Computed values

HfZrO4 (space group Pc), La on Hf's site next to a vacancy of O, an ordered alloy | HSE06 | net spin magnetic moment m$_s$ at defect charge +2 1 μB | net spin magnetic moment m$_s$ at defect charge +1 0 μB | net spin magnetic moment m$_s$ at defect charge 0 1 μB | net spin magnetic moment m$_s$ at defect charge -1 0 μB | net spin magnetic moment m$_s$ at defect charge -2 1 μB | net spin magnetic moment m$_s$ at defect charge -3 0 μB
beta-silicon nitride, pair made of O at an interstitial site and a Ge-for-Si substitution | HSE06 | net spin magnetic moment m$_s$ at defect charge 0 0 μB